r2SCAN+U gives orthorhombic Ca₂AlCrO₅ (Ima2, No. 46) a total magnetic moment of 0.00 μB/formula unit.